Computed values

* rhombohedral NaAg2ScBr6 in R3: r2SCAN+rVV10 energy above hull (E_hull) 30 meV per atom, atomisation energy per atom 3.34 eV per atom, calculated density 4.65 g/cm³
* tetragonal Fr3MoF7 in P4/mbm: r2SCAN+U energy above hull (E_hull) 0.0 meV per atom, calculated density 6.11 g/cm³, heat of formation with spin-orbit effects included -2.938 eV per atom
* CsCeF5 in P21/c: r2SCAN meta-GGA energy above hull (E_hull) 0.0 meV per atom, atomisation energy per atom 5.09 eV per atom, calculated density 5.04 g/cm³
* tetragonal AgNiRhF6 in P42nm: r2SCAN+U energy above hull (E_hull) 82 meV per atom, calculated density 5.39 g/cm³
* triclinic C5H5N9O6 in P-1: r2SCAN+rVV10 energy above hull (E_hull) 607 meV per atom, atomisation energy per atom 4.47 eV per atom, calculated density 1.88 g/cm³
* triclinic C18H14BrN3O2 in P-1: r2SCAN+rVV10 energy above hull (E_hull) 266 meV per atom, atomisation energy per atom 5.16 eV per atom, calculated density 1.72 g/cm³
* triclinic C12H10BrN3O2S in P-1: r2SCAN+rVV10 energy above hull (E_hull) 283 meV per atom, atomisation energy per atom 4.96 eV per atom, calculated density 1.79 g/cm³
* monoclinic Tl2PaF7 in C2/c: r2SCAN meta-GGA energy above hull (E_hull) 0.0 meV per atom, atomisation energy per atom 4.96 eV per atom, calculated density 7.72 g/cm³, heat of formation with spin-orbit effects included -3.257 eV per atom
* orthorhombic ZnTeO3 (zinc tellurite) in Pbca: r2SCAN meta-GGA energy above hull (E_hull) 0.0 meV per atom, atomisation energy per atom 3.78 eV per atom, calculated density 5.56 g/cm³, heat of formation with spin-orbit effects included -1.316 eV per atom [experimental value: density 5.31 g/cm³ (experimental, not X-ray density), formation enthalpy -717.4 kJ/mol (crystalline)]
* monoclinic Pr3Si2O8Cl in C2/c: r2SCAN meta-GGA (remark: 4f levels left out) energy above hull (E_hull) 0.0 meV per atom, calculated density 5.28 g/cm³
* rhombohedral KCo2SbCl8 in R-3: r2SCAN+U+rVV10 energy above hull (E_hull) 91 meV per atom, calculated density 2.99 g/cm³, heat of formation with spin-orbit effects included -1.160 eV per atom
* triclinic SrZnSn(PO4)2 in P-1: r2SCAN meta-GGA energy above hull (E_hull) 38 meV per atom, atomisation energy per atom 5.18 eV per atom, calculated density 4.11 g/cm³, heat of formation with spin-orbit effects included -2.404 eV per atom
* monoclinic CsAuI2 in C2/m: r2SCAN+rVV10 energy above hull (E_hull) 97 meV per atom, atomisation energy per atom 2.74 eV per atom, calculated density 5.80 g/cm³, heat of formation with spin-orbit effects included -0.836 eV per atom
* monoclinic C7H2F4N2O in P21/c: r2SCAN+rVV10 energy above hull (E_hull) 234 meV per atom, atomisation energy per atom 5.31 eV per atom, calculated density 2.00 g/cm³
* triclinic RaMnP2O7 in P-1: r2SCAN+U energy above hull (E_hull) 0.0 meV per atom, calculated density 4.92 g/cm³, heat of formation with spin-orbit effects included -2.775 eV per atom
* rhombohedral V2Mo2O11 in R-3m: r2SCAN+rVV10 energy above hull (E_hull) 117 meV per atom, atomisation energy per atom 5.72 eV per atom, calculated density 3.80 g/cm³
* tetragonal BaSr2Fe2O6 in I4/mmm: r2SCAN+U energy above hull (E_hull) 29 meV per atom, calculated density 5.40 g/cm³
* monoclinic Sr3TiMo2O9 in C2: r2SCAN+U energy above hull (E_hull) 9 meV per atom, calculated density 5.67 g/cm³
* monoclinic C4H6CuN6Na2O4 in P2/c: r2SCAN+rVV10 energy above hull (E_hull) 264 meV per atom, atomisation energy per atom 4.47 eV per atom, calculated density 2.12 g/cm³
* monoclinic Rb2BaUTe4 in P2/m: r2SCAN+rVV10 energy above hull (E_hull) 15 meV per atom, atomisation energy per atom 3.91 eV per atom, calculated density 5.28 g/cm³
* tetragonal GaBF4 in I-42m: r2SCAN meta-GGA energy above hull (E_hull) 29 meV per atom, atomisation energy per atom 4.71 eV per atom, calculated density 2.83 g/cm³
* OsOBrCl in Imm2: r2SCAN+rVV10 energy above hull (E_hull) 2 meV per atom, atomisation energy per atom 4.29 eV per atom, calculated density 6.86 g/cm³, heat of formation with spin-orbit effects included -0.739 eV per atom
* monoclinic FrCrBr3 in C2/m: r2SCAN+U+rVV10 energy above hull (E_hull) 0.0 meV per atom, calculated density 5.29 g/cm³, heat of formation with spin-orbit effects included -1.431 eV per atom
* trigonal RbCaVBr6 in P312: r2SCAN+U+rVV10 energy above hull (E_hull) 48 meV per atom, calculated density 3.44 g/cm³
* monoclinic Sn(HF2)F3 in C2/c: r2SCAN+rVV10 energy above hull (E_hull) 46 meV per atom, atomisation energy per atom 3.80 eV per atom, calculated density 4.23 g/cm³, heat of formation with spin-orbit effects included -2.339 eV per atom
* monoclinic Cu2FeO2(BO3) in P21/c: r2SCAN+U energy above hull (E_hull) 19 meV per atom, calculated density 5.15 g/cm³
* SrZnOTe in P63mc: r2SCAN meta-GGA energy above hull (E_hull) 12 meV per atom, atomisation energy per atom 3.92 eV per atom, calculated density 5.25 g/cm³, heat of formation with spin-orbit effects included -1.822 eV per atom
* orthorhombic La2Mg3Ge6 in Cmcm: r2SCAN meta-GGA energy above hull (E_hull) 4 meV per atom, atomisation energy per atom 3.86 eV per atom, calculated density 5.32 g/cm³
* stannite Cu2MnSnS4 in I-42m: r2SCAN meta-GGA energy above hull (E_hull) 8 meV per atom, atomisation energy per atom 3.87 eV per atom, calculated density 4.38 g/cm³, heat of formation with spin-orbit effects included -0.602 eV per atom [experimental value: density 4.38 g/cm³ (tetragonal)]
* CuAu-ordered InAlAs2: r2SCAN+rVV10 energy above hull (E_hull) 12 meV per atom, atomisation energy per atom 3.60 eV per atom, calculated density 4.80 g/cm³
* tetragonal Cs2KSn2Br7 in I4/mmm: r2SCAN+rVV10 energy above hull (E_hull) 53 meV per atom, atomisation energy per atom 3.06 eV per atom, calculated density 3.80 g/cm³, heat of formation with spin-orbit effects included -1.401 eV per atom
* triclinic C12H17BrO2 in P-1: r2SCAN+rVV10 energy above hull (E_hull) 139 meV per atom, atomisation energy per atom 4.57 eV per atom, calculated density 1.64 g/cm³